DFT results

CaErGa (space group Pnma); r²SCAN, quasi-harmonic to first order, at constant pressure, with the electrons' part, if any; heat capacity at constant pressure at 300 K (r2SCAN): 73.5 J/(mol K)